{"compound": "BeZnSi2N4", "space_group": "I-4", "system": "conduction-band electrons", "method": "r2SCAN with spin–orbit coupling", "S at carrier concentration 1e+18 cm⁻³ and T = 900 K [μV/K]": -539, "S at carrier concentration 1e+19 cm⁻³ and T = 900 K [μV/K]": -342, "S at carrier concentration 1e+20 cm⁻³ and T = 900 K [μV/K]": -163}
{"compound": "ordered InSb0.5P0.5", "space_group": "I-42d", "system": "conduction-band electrons", "method": "r2SCAN with spin–orbit coupling", "remark": "The undoped crystal's own electrons and holes change the coefficient by 10 μV/K or more up to 10¹⁸ per cm³ at 900 K, and the second set's often at heavier doping and lower temperature too. Those values hang on the gap, and on giving electrons and holes the same relaxation time. r2SCAN usually makes a gap too narrow. HSE06 gives these bands a gap of 0.69 eV", "S at carrier concentration 1e+18 cm⁻³ and T = 900 K [μV/K]": -206, "S at carrier concentration 1e+19 cm⁻³ and T = 900 K [μV/K]": -119}
{"compound": "SrZnSi", "space_group": "P63/mmc", "system": "holes", "method": "r2SCAN with spin–orbit coupling", "remark": "The undoped crystal's own electrons and holes change the coefficient by 10 μV/K or more up to 10²⁰ per cm³ at 300 K, up to 10²⁰ at 600 K and up to 10²¹ at 900 K, and the second set's often at heavier doping and lower temperature too. Those values, of which some even have their sign reversed, hang on the overlap, and on giving electrons and holes the same relaxation time. r2SCAN can close a real gap. HSE06 gives these bands no gap", "S at carrier concentration 1e+21 cm⁻³ and T = 900 K [μV/K]": 33}
{"compound": "half-Heusler IrNbGe", "system": "p-type carriers", "method": "HSE06 with spin–orbit coupling", "S at carrier concentration 1e+18 cm⁻³ and T = 900 K [μV/K]": 784, "S at carrier concentration 1e+19 cm⁻³ and T = 900 K [μV/K]": 604, "S at carrier concentration 1e+20 cm⁻³ and T = 900 K [μV/K]": 407, "S at carrier concentration 1e+21 cm⁻³ and T = 900 K [μV/K]": 221}
{"compound": "AlGeO3", "space_group": "P-31m", "system": "conduction-band electrons", "method": "r2SCAN with spin–orbit coupling", "S at carrier concentration 1e+18 cm⁻³ and T = 900 K [μV/K]": -534, "S at carrier concentration 1e+19 cm⁻³ and T = 900 K [μV/K]": -338, "S at carrier concentration 1e+20 cm⁻³ and T = 900 K [μV/K]": -158}
{"compound": "SnBeAg2S4", "space_group": "I-42m", "system": "p-type carriers", "method": "HSE06 with spin–orbit coupling", "S at carrier concentration 1e+18 cm⁻³ and T = 900 K [μV/K]": 757, "S at carrier concentration 1e+19 cm⁻³ and T = 900 K [μV/K]": 560, "S at carrier concentration 1e+20 cm⁻³ and T = 900 K [μV/K]": 363, "S at carrier concentration 1e+21 cm⁻³ and T = 900 K [μV/K]": 178}
{"compound": "BeGeSb2", "space_group": "I-42d", "system": "conduction-band electrons", "method": "HSE06 with spin–orbit coupling", "S at carrier concentration 1e+18 cm⁻³ and T = 900 K [μV/K]": -4, "S at carrier concentration 1e+19 cm⁻³ and T = 900 K [μV/K]": -236, "S at carrier concentration 1e+20 cm⁻³ and T = 900 K [μV/K]": -192, "S at carrier concentration 1e+21 cm⁻³ and T = 900 K [μV/K]": -102}
{"compound": "ordered W0.5Mo0.5Se2", "space_group": "P-3m1", "system": "conduction-band electrons", "method": "r2SCAN with spin–orbit coupling", "remark": "The undoped crystal's own electrons and holes change the coefficient by 10 μV/K or more up to 10¹⁸ per cm³ at 900 K, and the second set's often at heavier doping and lower temperature too. Those values hang on the gap, and on giving electrons and holes the same relaxation time. r2SCAN usually makes a gap too narrow. HSE06 gives these bands a gap of 1.31 eV", "S at carrier concentration 1e+18 cm⁻³ and T = 900 K [μV/K]": -448, "S at carrier concentration 1e+19 cm⁻³ and T = 900 K [μV/K]": -534, "S at carrier concentration 1e+20 cm⁻³ and T = 900 K [μV/K]": -342, "S at carrier concentration 1e+21 cm⁻³ and T = 900 K [μV/K]": -158}
{"compound": "InB5O10H2", "space_group": "C2", "system": "p-type carriers", "method": "r2SCAN with spin–orbit coupling", "remark": "The holes are so heavy that they may hop rather than move in bands, which the calculation assumes", "S at carrier concentration 1e+18 cm⁻³ and T = 900 K [μV/K]": 866, "S at carrier concentration 1e+19 cm⁻³ and T = 900 K [μV/K]": 668, "S at carrier concentration 1e+20 cm⁻³ and T = 900 K [μV/K]": 469, "S at carrier concentration 1e+21 cm⁻³ and T = 900 K [μV/K]": 270}
{"compound": "FeSi-type AlPd", "system": "p-type carriers", "method": "r2SCAN with spin–orbit coupling", "remark": "The undoped crystal's own electrons and holes change the coefficient by 10 μV/K or more up to 10²¹ per cm³ at 300 K, up to 10²¹ at 600 K and up to 10²¹ at 900 K, and the second set's often at heavier doping and lower temperature too. Those values hang on the overlap, and on giving electrons and holes the same relaxation time. HSE06 gives these bands no gap", "S at carrier concentration 1e+18 cm⁻³ and T = 900 K [μV/K]": 32, "S at carrier concentration 1e+19 cm⁻³ and T = 900 K [μV/K]": 32, "S at carrier concentration 1e+20 cm⁻³ and T = 900 K [μV/K]": 32, "S at carrier concentration 1e+21 cm⁻³ and T = 900 K [μV/K]": 33}
{"compound": "Cu3PSe4", "space_group": "I-42m", "system": "electrons", "method": "r2SCAN with spin–orbit coupling", "remark": "The undoped crystal's own electrons and holes change the coefficient by 10 μV/K or more up to 10¹⁸ per cm³ at 300 K, up to 10¹⁹ at 600 K and up to 10²⁰ at 900 K, and the second set's often at heavier doping and lower temperature too. Those values hang on the gap, and on giving electrons and holes the same relaxation time. r2SCAN usually makes a gap too narrow. HSE06 gives these bands a gap of 0.89 eV", "S at carrier concentration 1e+18 cm⁻³ and T = 900 K [μV/K]": -7, "S at carrier concentration 1e+19 cm⁻³ and T = 900 K [μV/K]": -43, "S at carrier concentration 1e+20 cm⁻³ and T = 900 K [μV/K]": -177, "S at carrier concentration 1e+21 cm⁻³ and T = 900 K [μV/K]": -102}
{"compound": "HfAl4C4", "space_group": "P-3m1", "system": "holes", "method": "r2SCAN with spin–orbit coupling", "remark": "The undoped crystal's own electrons and holes change the coefficient by 10 μV/K or more up to 10²¹ per cm³ at 300 K, up to 10²¹ at 600 K and up to 10²¹ at 900 K, and the second set's often at heavier doping and lower temperature too. Those values, of which some even have their sign reversed, hang on the overlap, and on giving electrons and holes the same relaxation time. r2SCAN can close a real gap", "S at carrier concentration 1e+20 cm⁻³ and T = 900 K [μV/K]": 0, "S at carrier concentration 1e+21 cm⁻³ and T = 900 K [μV/K]": 11}
{"compound": "ZrSi2O6", "space_group": "C2/c", "system": "conduction-band electrons", "method": "r2SCAN with spin–orbit coupling", "remark": "The electrons are so heavy that they may hop rather than move in bands, which the calculation assumes", "S at carrier concentration 1e+18 cm⁻³ and T = 900 K [μV/K]": -847, "S at carrier concentration 1e+19 cm⁻³ and T = 900 K [μV/K]": -649, "S at carrier concentration 1e+20 cm⁻³ and T = 900 K [μV/K]": -450, "S at carrier concentration 1e+21 cm⁻³ and T = 900 K [μV/K]": -251}
{"compound": "Be2GeSiN4", "space_group": "I-4", "system": "holes", "method": "r2SCAN with spin–orbit coupling", "S at carrier concentration 1e+18 cm⁻³ and T = 900 K [μV/K]": 804, "S at carrier concentration 1e+19 cm⁻³ and T = 900 K [μV/K]": 605, "S at carrier concentration 1e+20 cm⁻³ and T = 900 K [μV/K]": 408, "S at carrier concentration 1e+21 cm⁻³ and T = 900 K [μV/K]": 219}
{"compound": "SnO", "space_group": "Pbcm", "system": "electrons", "method": "HSE06 with spin–orbit coupling", "S at carrier concentration 1e+18 cm⁻³ and T = 900 K [μV/K]": -664, "S at carrier concentration 1e+19 cm⁻³ and T = 900 K [μV/K]": -466, "S at carrier concentration 1e+20 cm⁻³ and T = 900 K [μV/K]": -273, "S at carrier concentration 1e+21 cm⁻³ and T = 900 K [μV/K]": -108}
{"compound": "Ga3AsTeSe2", "space_group": "Cm", "system": "conduction-band electrons", "method": "HSE06 with spin–orbit coupling", "S at carrier concentration 1e+18 cm⁻³ and T = 900 K [μV/K]": -393, "S at carrier concentration 1e+19 cm⁻³ and T = 900 K [μV/K]": -217, "S at carrier concentration 1e+20 cm⁻³ and T = 900 K [μV/K]": -113}